Simulation summary

Crystal & Symmetry & Theory & Result \\
\hline
YFeAl2 & Cmcm & DFT-r2SCAN & ρλ along the worst axis 22.1 ×10⁻¹⁶ Ω m²; current spin polarization 28 % \\
Cu2RuTi3 & No. 123 & DFT-r2SCAN & ρλ along the worst axis 31.8 ×10⁻¹⁶ Ω m²; current spin polarization -29 % \\
Zr5InBi3 & P63/mcm & DFT-r2SCAN & ρλ along the worst axis 37.7 ×10⁻¹⁶ Ω m² \\
GeP3Te4Y8 & No. 166 & r2SCAN+rVV10 & ρλ along the worst axis 45.9 ×10⁻¹⁶ Ω m² \\
CaIn2Mg & No. 123 & DFT-r2SCAN & ρλ along the worst axis 26.1 ×10⁻¹⁶ Ω m² \\
Pd7SbTe2 & No. 139 & DFT-r2SCAN & ρλ along the worst axis 24.2 ×10⁻¹⁶ Ω m² \\
Ag5Br5Cl2 & No. 2 & r2SCAN+rVV10 & ρλ along the worst axis 770 ×10⁻¹⁶ Ω m²; current spin polarization -5 % \\
Nb2PdPt3 & Pmm2 & DFT-r2SCAN & ρλ along the worst axis 24.3 ×10⁻¹⁶ Ω m² \\